{"formula": "Al2Na2OSe3", "sg": "C2", "xc": "DFT-PBEsol", "electron effective mass [m0]": 0.24}
{"formula": "LiNO3", "sg": "R-3c", "xc": "PBE0", "theoretical band-gap energy [eV]": 6.0}
{"formula": "BiLa3O3", "sg": "C2/m", "case": "at 600 K", "xc": "DFT-r2SCAN", "median phonon mean free path for heat conduction [nm]": 13, "median group speed of heat-conducting phonon modes [km s⁻¹]": 2.0, "τ_median of heat-conducting phonons [ps]": 6.1}
{"formula": "Cs4CuAg3Po4", "sg": "I-42m", "xc": "SCAN+rVV10", "remark": "doubtful: it includes the strain energy of another functional's geometry", "ΔEf [eV/atom]": -0.5}
{"formula": "InPt2Sr2", "sg": "C2/c", "xc": "DFT-r2SCAN", "Re(ε) at 633 nm": -2.6, "absorptive part ε2 of the complex permittivity for 633 nm light": 16}
{"formula": "RuCdLiF6", "sg": "P-31c", "xc": "DFT-HSE06", "maximum absolute local magnetic moment on Ru (atomic-sphere integration) [μ_B]": 0.67}
{"formula": "Mg3HgSe4", "sg": "P-43m", "case": "electrons", "xc": "HSE06 + spin-orbit coupling", "S at carrier concentration 1e+18 cm⁻³ and T = 900 K [μV K⁻¹]": -416, "S at carrier concentration 1e+19 cm⁻³ and T = 900 K [μV K⁻¹]": -226, "S at carrier concentration 1e+20 cm⁻³ and T = 900 K [μV K⁻¹]": -88}
{"formula": "MoGd6O12", "sg": "R-3", "case": "at 600 K", "xc": "DFT-r2SCAN", "lattice heat conductivity [W m⁻¹ K⁻¹]": 1.9, "lattice thermal conductivity without isotope scattering [W m⁻¹ K⁻¹]": 1.9, "lattice thermal conductivity including grain-boundary scattering (100 nm grains) [W m⁻¹ K⁻¹]": 1.6, "lattice thermal diffusivity [mm²/s]": 0.70, "constant-volume volumetric heat capacity ρc_v [MJ/(m³ K)]": 2.78, "anharmonic phonon line width in % of frequency (heat-capacity-weighted average)": 6.9}
{"formula": "LiBaLaCl6", "sg": "P-31c", "xc": "r2SCAN+rVV10", "Ba NQCC (absolute value) [MHz]": 3.37, "highest ν_NQR(Ba) [MHz]": 1.69, "EFG tensor eigenvalue Vzz for La [×10²¹ V/m²]": 3.19, "asymmetry parameter η of the La EFG tensor": 0.00, "La NQCC (absolute value) [MHz]": 15.9, "highest ν_NQR(La) [MHz]": 3.41}
{"formula": "HP2-SiS2", "case": "S_Si defect, site 4e at 0.2 0.13 0.66", "xc": "DFT-HSE06", "(2-/1-) charge transition level above the VBM [eV]": 2.62, "(2-/1-) charge transition level below the CBM [eV]": 1.24}
{"formula": "Ca3Zn3Te2O12", "sg": "Ia-3d", "case": "interstitial H", "xc": "r2SCAN with HSE06 band edges", "number of singly occupied orbitals in the +1 charge state": 0.00, "number of singly occupied orbitals in the 0 charge state": 1, "number of singly occupied orbitals in the -1 charge state": 0.00}
{"formula": "AlCoIrMn", "sg": "P4/nmm", "xc": "DFT-r2SCAN", "mean density of states in a window of roughly ±0.4 eV centred on EF [states/eV per atom]": 0.754, "spin polarization near EF [%]": 17.90, "highest spin magnetic moment among all atomic sites [μ_B]": 3.550, "ΔE relative to the F-43m configuration [meV per atom]": 37.46}
{"formula": "IrZrAs", "sg": "P-6m2", "case": "(11-20) slab, 4.3 Å film", "xc": "DFT-r2SCAN", "specific surface energy [J/m2]": 1.7}
{"formula": "shirokshinite (Mg2NaKSi4O10F2)", "case": "at 600 K", "xc": "DFT-r2SCAN", "phonon frequency below which 50% of the heat is carried [1/cm]": 161, "phonon frequency below which 90% of the heat is carried [1/cm]": 444}
{"formula": "BiSn2Cu3", "sg": "P63/mmc", "case": "Sb_Sn defect, 1 in 12", "xc": "r2SCAN+SOC", "substitutional energy [eV]": 0.0}
{"formula": "SbSiTe3", "sg": "R-3", "xc": "r2SCAN+rVV10", "density [g cm⁻³]": 5.46, "energy relative to the most stable decomposition products [meV per atom]": -22, "energy of cohesion [eV/atom]": 3.16}
{"formula": "Sc2S", "sg": "P4/nmm", "xc": "DFT-PBEsol", "remark": "without LO-TO splitting", "highest optical phonon frequency at Γ [1/cm]": 370}
{"formula": "Au2ZnAl6", "sg": "Immm", "xc": "DFT-r2SCAN", "elastic constant C44 [GPa]": 67.5, "elastic constant C55 [GPa]": 35.5, "elastic constant C66 [GPa]": 66.5}
{"formula": "HgAg2SiSeS3", "sg": "Cm", "xc": "DFT-r2SCAN", "ΔE(VB1–VB2) [eV]": 0.43}
{"formula": "GaSr2SbO6", "sg": "I4/m", "xc": "DFT-r2SCAN", "volume [Å3/atom]": 12}
{"formula": "In2TeSe4", "sg": "I4/m", "xc": "DFT-r2SCAN", "theoretical EP at the smallest direct gap [eV]": 1.85}
{"formula": "Y3Ni2Ru", "sg": "P4/mmm", "xc": "DFT-r2SCAN", "interband part of Im ε(ω) at a photon energy of 3 eV": 11, "interband part of Im ε(ω) at a photon energy of 5 eV": 10}
{"formula": "MoRu2", "sg": "P63/mmc", "xc": "DFT-r2SCAN", "minimum Ru–Ru interatomic distance [Å]": 2.39, "minimum Mo–Mo interatomic distance [Å]": 2.70}
{"formula": "Mg3Zr2Hf", "sg": "I4/mmm", "xc": "DFT-PBEsol", "volume [Å3/atom]": 21}